Computed values

crystal & space group & functional & result \\
\hline
Mg₃Cu₄Al₂ & #12 & DFT-r2SCAN & Cu 3d PDOS at EF (states/eV/Cu atom) 0.059; Al 3p PDOS at EF (states/eV/Al atom) 0.42 \\
Ag4PuF10 & I4/m & r²SCAN+U & Ag 4d PDOS at EF (states/eV/Ag atom) 1.18; Pu 6d PDOS at EF (states/eV/Pu atom) 0.020; Pu 5f PDOS at EF (states/eV/Pu atom) 0.11; F 2p PDOS at EF (states/eV/F atom) 0.21 \\
ScCo₅ & #216 & DFT-r2SCAN & Sc 3d PDOS at EF (states/eV/Sc atom) 0.30; Co 3d PDOS at EF (states/eV/Co atom) 0.88 \\
NiPd₃Ga₄ & #146 & DFT-r2SCAN & Ni 3d PDOS at EF (states/eV/Ni atom) 0.49; Pd 4d PDOS at EF (states/eV/Pd atom) 0.16; Ga 4s PDOS at EF (states/eV/Ga atom) 0.063; Ga 4p PDOS at EF (states/eV/Ga atom) 0.22 \\
Ba₂Mg₁₂In₅ & #166 & DFT-r2SCAN & Ba 5d PDOS at EF (states/eV/Ba atom) 0.55; In 5s PDOS at EF (states/eV/In atom) 0.086; In 5p PDOS at EF (states/eV/In atom) 0.38 \\
Y₆NiS₅ & #12 & DFT-r2SCAN & Y 4d PDOS at EF (states/eV/Y atom) 0.41; Ni 3d PDOS at EF (states/eV/Ni atom) 0.14; S 3p PDOS at EF (states/eV/S atom) 0.047 \\
LiCr₂TiSe₆ & #164 & r²SCAN+rVV10 & Cr 3d PDOS at EF (states/eV/Cr atom) 0.34; Ti 3d PDOS at EF (states/eV/Ti atom) 0.10; Se 4p PDOS at EF (states/eV/Se atom) 0.35 \\
Sb₄Te₂Se & #166 & r²SCAN+rVV10 & Sb 5s PDOS at EF (states/eV/Sb atom) 0.006; Sb 5p PDOS at EF (states/eV/Sb atom) 0.043; Te 5s PDOS at EF (states/eV/Te atom) 0.006; Te 5p PDOS at EF (states/eV/Te atom) 0.021; Se 4p PDOS at EF (states/eV/Se atom) 0.004 \\